compound, symmetry, method, visible light transmission (VLT) through a 10 nm film [%], spectral width of the hyperbolic regime [eV], interband ε2 averaged over 800–2500 nm
monoclinic Zn2AgSr2, C2/m, r2SCAN meta-GGA, 44, 0.00, 38
hexagonal AlAg2Sr, P63/mmc, r2SCAN meta-GGA, 48, 0.16, 12
Y3O2N, Pnma, r2SCAN meta-GGA, 81, 0.00, 5.5
monoclinic Sc2Dy3S7, C2/m, r2SCAN meta-GGA, 87, 0.68, 3.9
rhombohedral Au3Y2Ca2, R-3m, r2SCAN meta-GGA, 53, 0.00, 39
trigonal YBa2Se3, P-3m1, r2SCAN+rVV10, 94, 0.19, 8.2
tetragonal ordered LaGa0.8Al0.2, P4/mmm, r2SCAN meta-GGA, 17, 0.00, 38